Rb4NaI5 [R-3m]
functional: r2SCAN+rVV10 shifted to the HSE06 gap
refractive index at long wavelengths: 1.73
electronic permittivity: 2.99
refractive index at 589 nm: 1.77
birefringence at long wavelengths: 0.004
birefringence at 589 nm: 0.005
Abbe number: 27